According to DFT (r2SCAN), monoclinic Au3InGaSn (No. 11) has an E_above_hull of 33 meV atom⁻¹, an atomization energy per atom of 3.31 eV atom⁻¹, a DOS at the Fermi level of 0.30 per eV per atom, a bare electronic specific heat coefficient γ of 4.26 mJ/(mol K²), a density of 12.12 g/cm³ and a formation energy with SOC of -0.190 eV atom⁻¹.

According to r²SCAN+rVV10, monoclinic Ba2SrGa2As4 (No. 12) has a phonon entropy at 50 K of 53.1 J/(mol K), a phonon entropy at 100 K of 146.7 J/(mol K), a phonon entropy at 200 K of 279.0 J/(mol K), a phonon entropy at 298 K of 364.5 J/(mol K), a phonon entropy at 600 K of 518.4 J/(mol K) and a phonon entropy at 1000 K of 631.8 J/(mol K).

According to PBEsol+DMFT, monoclinic Ru5Ge (No. 10) (uniaxial strain ∥ [010]: +2%) has an electronic heat capacity coefficient of 17.970 mJ/(mol K²).

At the PBEsol+DMFT level, Y2FeC (Immm) (-0.5% biaxial strain in the (001) plane) shows an electronic heat capacity coefficient of 13.388 mJ/(mol K²).

According to DFT (r2SCAN), monoclinic Sc4Hf2Al3N3 (No. 15) has an E_above_hull of 119 meV atom⁻¹, an atomization energy per atom of 5.73 eV atom⁻¹, a DOS at the Fermi level of 0.35 per eV per atom, a bare electronic specific heat coefficient γ of 9.8 mJ/(mol K²), a density of 5.71 g/cm³ and a formation energy with SOC of -1.234 eV atom⁻¹.

According to PBEsol+DMFT, tetragonal VSn4 (No. 121) (uniaxial strain ∥ [100]: -1%) has an electronic heat capacity coefficient of 14.660 mJ/(mol K²).

At the PBEsol+DMFT level, tetragonal YRu2Zn2C (No. 123) shows an electronic heat capacity coefficient of 5.976 mJ/(mol K²).

According to r²SCAN+rVV10, cubic Ba4As3 (No. 220) has an E_above_hull of 42 meV atom⁻¹, an atomization energy per atom of 3.91 eV atom⁻¹, a DOS at the Fermi level of 1.16 per eV per atom, a bare electronic specific heat coefficient γ of 19.18 mJ/(mol K²) and a density of 5.28 g/cm³.

At the r²SCAN+rVV10 level, rhombohedral RbDyS2 (No. 166) shows a phonon entropy at 50 K of 18.4 J/(mol K), a phonon entropy at 100 K of 52.4 J/(mol K), a phonon entropy at 200 K of 106.4 J/(mol K), a phonon entropy at 298 K of 142.8 J/(mol K), a phonon entropy at 600 K of 210.4 J/(mol K) and a phonon entropy at 1000 K of 260.8 J/(mol K).

According to PBEsol+DMFT, tetragonal Sc2RuIr (No. 123) has an electronic heat capacity coefficient of 4.228 mJ/(mol K²).

According to DFT (r2SCAN), Ba4PdTi2O10 (Cmce) has a phonon entropy at 50 K of 41 J/(mol K), a phonon entropy at 100 K of 126 J/(mol K), a phonon entropy at 200 K of 284 J/(mol K), a phonon entropy at 298 K of 411 J/(mol K), a phonon entropy at 600 K of 673 J/(mol K) and a phonon entropy at 1000 K of 882 J/(mol K).

At the r²SCAN+rVV10 level, GeSbSe glass (atomic ratio Ge:Sb:Se = 13:5:82) (remark: a learned potential made the glass) shows a S_vib(300 K) of 5.16 k_B per atom and a ZPVE of 25.8 meV atom⁻¹.